Calculated properties

At the HSE06 with spin–orbit coupling level, holes in Zn6VO4(PO4)3 (P1) (remark: The holes are so heavy that they may hop rather than move in bands, which the calculation assumes) shows a thermopower S with 1e+18 carriers/cm³ at 900 K of 829 μV/K, a thermopower S with 1e+19 carriers/cm³ at 900 K of 630 μV/K, a thermopower S with 1e+20 carriers/cm³ at 900 K of 432 μV/K and a thermopower S with 1e+21 carriers/cm³ at 900 K of 235 μV/K.
At the HSE06 with spin–orbit coupling level, electrons in Sr(OH)Cl·4H2O (P-1) shows a thermopower S with 1e+18 carriers/cm³ at 900 K of -550 μV/K, a thermopower S with 1e+19 carriers/cm³ at 900 K of -353 μV/K and a thermopower S with 1e+20 carriers/cm³ at 900 K of -169 μV/K.
At the r2SCAN with spin–orbit coupling level, electrons in BiInS2 (R-3m) (remark: The undoped crystal's own electrons and holes change the coefficient by 10 μV/K or more up to 10²¹ per cm³ at 300 K, up to 10²¹ at 600 K and up to 10²¹ at 900 K, and the second set's often at heavier doping and lower temperature too. Those values hang on the overlap, and on giving electrons and holes the same relaxation time. r2SCAN can close a real gap. HSE06 gives these bands no gap) shows a thermopower S with 1e+18 carriers/cm³ at 900 K of -5 μV/K, a thermopower S with 1e+19 carriers/cm³ at 900 K of -5 μV/K, a thermopower S with 1e+20 carriers/cm³ at 900 K of -5 μV/K and a thermopower S with 1e+21 carriers/cm³ at 900 K of -4 μV/K.
At the r2SCAN with spin–orbit coupling level, holes in MoSb2O6 (P-1) shows a thermopower S with 1e+18 carriers/cm³ at 900 K of 742 μV/K, a thermopower S with 1e+19 carriers/cm³ at 900 K of 544 μV/K, a thermopower S with 1e+20 carriers/cm³ at 900 K of 346 μV/K and a thermopower S with 1e+21 carriers/cm³ at 900 K of 150 μV/K.